Computed values

| formula | space group | method | remark | result |
|---|---|---|---|---|
| HgCdZn2Te4 | I-4 | r²SCAN+rVV10 | - | unit cell volume 499.5 Å³; number of formula units Z 2 |
| Al2Cu | C2/c, monoclinic | HSE06 | - | unit cell volume 176.3 Å³; number of atoms in the cell 12; volume per atom 14.70 Å³ |
| Pb2MgTeO6 | R-3 | PBE | - | unit cell volume (hexagonal axes, 30 atoms) 398.1 Å³; volume per atom 13.27 Å³ |
| Sc3Se2Te2 | C2/m, monoclinic | SevenNet-l3i5 (machine-learned potential) | - | unit cell volume 369.9 Å³; number of formula units Z 2; volume per atom 26.42 Å³ |
| Dy2Ni3Ga9 | Cmcm, orthorhombic | PBE | - | unit cell volume (Z = 4) 905.5 Å³ |
| CsSrH3 | Pm-3m, cubic | r²SCAN+rVV10 | - | unit cell volume (5 atoms) 112.7 Å³ |
| Ti4NbN5 | R-3m, rhombohedral | PBEsol | - | unit cell volume (hexagonal axes, 30 atoms) 286.1 Å³ |
| NaCrSe2 | P-3m1, trigonal | LDA | - | unit cell volume 78.56 Å³; number of atoms in the cell 4 |
| RbCa2O6At | R-3 | HISS+SOC | - | unit cell volume (hexagonal axes) 495.6 Å³; number of atoms in the cell 30 |
| Zr2VCu3 | P4/mmm, tetragonal | PET-OMat-S (machine-learned potential) | - | unit cell volume (Z = 1) 95.45 Å³ |
| CTe14 | R-3m | SevenNet-l3i5+D3(BJ) (machine-learned potential) | - | unit cell volume (hexagonal axes) 1583 Å³; number of formula units Z 3; volume per atom 35.18 Å³ |
| ScNiF6 | R-3, rhombohedral | PBEsol | doubtful | unit cell volume (hexagonal axes) 304.4 Å³; number of formula units Z 3; volume per atom 12.68 Å³ |
| SrBi2S4 | Cmcm, orthorhombic | r²SCAN | - | unit cell volume (28 atoms) 738.3 Å³ |
| MgZr6Sn | P-6m2, hexagonal | r²SCAN | - | unit cell volume (8 atoms) 179.3 Å³; volume per atom 22.41 Å³ |
| Ag2InGaO4 | P-3m1 | r²SCANh | - | unit cell volume 105.8 Å³; number of formula units Z 1 |
| K6CO | P-6m2 | PBEsol | - | unit cell volume (8 atoms) 235.7 Å³ |
| W2MoS6 | Cm, monoclinic | r²SCAN+D3(BJ) | - | unit cell volume (Z = 2) 322.7 Å³ |
| Mg2AuAg | Fm-3m, cubic | r²SCAN+D3(BJ)-ATM+SOC | - | unit cell volume (16 atoms) 276.9 Å³ |
| Mg2SSe | P-4m2 | PBE | - | unit cell volume 199.2 Å³; number of atoms in the cell 8; volume per atom 24.90 Å³ |
| CrB-type scandium monosilicide | - | r²SCAN | - | unit cell volume 144.6 Å³; number of formula units Z 4; volume per atom 18.07 Å³ |
| Cd5SeTe4 | C2/m, monoclinic | PET-OMAD-S (machine-learned potential) | - | unit cell volume 521.9 Å³; number of formula units Z 2 |
| ScAlSiO5 | Pnnm, orthorhombic | r²SCAN | - | unit cell volume 382.7 Å³; number of formula units Z 4 |
| CsMgCuSe2 | Cmme | PBEsol | - | unit cell volume (20 atoms) 554.4 Å³ |
| Nd2TiVO6 | I4/m, tetragonal | r²SCAN | - | unit cell volume (Z = 2) 237.0 Å³; volume per atom 11.85 Å³ |